First-principles data

| Compound | Symmetry | Method | Remark | Result |
|---|---|---|---|---|
| cubic lead zirconate | - | DFT (r2SCAN) | - | unit cell volume 72.05 Å³; number of atoms in the cell 5 |
| PtHf2S6 | No. 148 | r²SCAN+D3(BJ) | - | unit cell volume (hexagonal axes, Z = 3) 573.8 Å³; volume per atom 21.25 Å³ |
| SiGe | No. 160 | DFT (PBEsol) | - | unit cell volume (hexagonal axes) 891.5 Å³; number of formula units Z 21 |
| NbNa3O8 | No. 121 | DFT (PBE) | - | unit cell volume 313.1 Å³; number of formula units Z 2 |
| Bi2Sb4O8BrCl | I4/mmm | SevenNet-l3i5 (machine-learned potential) | - | unit cell volume (32 atoms) 543.9 Å³; volume per atom 17.00 Å³ |
| β-ZnNi | No. 221 | DFT (LDA) | - | unit cell volume (2 atoms) 22.07 Å³; volume per atom 11.04 Å³ |
| Al4Zn2Ti3 | No. 12 | DFT (r2SCAN) | - | unit cell volume 278.8 Å³; number of formula units Z 2 |
| Mn4SeTe3 | P4mm | vdW-DF-cx | not the ground state | unit cell volume (8 atoms) 164.6 Å³; volume per atom 20.57 Å³ |
| ordered Cd0.5Hg0.5Te | No. 160 | DFT (r2SCAN) | - | unit cell volume (hexagonal axes) 849.0 Å³; number of atoms in the cell 24 |
| Sn3Fe8Ti4C | No. 221 | PET-OMat-S (machine-learned potential) | - | unit cell volume 205.6 Å³; number of formula units Z 1; volume per atom 12.85 Å³ |
| ErP2 | No. 191 | MACE-MPA-0 (machine-learned potential) | - | unit cell volume (3 atoms) 53.12 Å³; volume per atom 17.71 Å³ |
| ZnHg3W2O8 | P1 | DFT (r2SCAN) | - | unit cell volume 222.9 Å³; number of formula units Z 1; volume per atom 15.92 Å³ |
| Nb2PbBaO6 | No. 99 | CHGNet 0.3.0 (machine-learned potential) | - | unit cell volume 142.0 Å³; number of formula units Z 1 |
| InSrCsS3 | No. 63 | vdW-DF3-opt2 | - | unit cell volume 753.6 Å³; number of formula units Z 4; volume per atom 31.40 Å³ |
| Cs2Zr6TiTa2C6Bi4 | R-3 | DFT (r2SCAN) | - | unit cell volume (hexagonal axes, 63 atoms) 1382 Å³ |
| MnNiY | No. 51 | MACE-MPA-0 (machine-learned potential) | doubtful: it relaxed to a cell whose proportions differ from the given one's by over 8% | unit cell volume (Z = 2) 107.0 Å³ |
| trigonal tellurium | No. 152 | DFT (PBEsol) | - | unit cell volume 96.09 Å³; number of atoms in the cell 3 |
| Sn2CuAuAg7 | No. 8 | PET-OMat-S (machine-learned potential) | - | unit cell volume 404.8 Å³; number of formula units Z 2 |
| Bi3Tl4Sb | No. 215 | r²SCAN+rVV10 | - | unit cell volume 314.7 Å³; number of atoms in the cell 8 |
| NbZrHfN3 | No. 186 | DFT (PBEsol) | - | unit cell volume 134.2 Å³; number of formula units Z 2; volume per atom 11.18 Å³ |
| PbSnGe2Si8 | No. 1 | hybrid DFT (HSE06) | - | unit cell volume (12 atoms) 274.5 Å³ |
| pseudobrookite-type TiSc2O5 | - | SevenNet-0 (machine-learned potential) | - | unit cell volume 410.4 Å³; number of formula units Z 4 |
| SnGaMg2Sr2 | No. 11 | hybrid DFT (HSE06) | - | unit cell volume 352.3 Å³; number of formula units Z 2 |
| InNb2Hf2 | No. 139 | rev-vdW-DF2 | - | unit cell volume 203.0 Å³; number of formula units Z 2 |